DFT results

* HgGa4Sb4Te (No. 160), (11-20) face: r²SCAN (remark: on (11−20), S next to Ga, H to Sb) H2S dissociation barrier relative to the adsorbed molecule at the r2SCAN level 0.36 eV, E_TS for H2S dissociation in r2SCAN -0.27 eV, adsorption energy ΔE_ads of H2S dissociated into neighboring fragments, calculated with r2SCAN -0.66 eV